First-principles data

- fcc titanium: PET-OMat-S (machine-learned potential) unit cell volume (4 atoms) 68.94 Å³
- Cd2SeTe (#160): vdW-DF2 unit cell volume (hexagonal axes) 436.3 Å³, number of formula units Z 3, volume per atom 36.36 Å³
- rock salt lead monoselenide (#225): HSE06 unit cell volume 234.6 Å³, number of formula units Z 4
- Ti3Mo5 (#44): EAM (force field) unit cell volume 259.6 Å³, number of atoms in the cell 16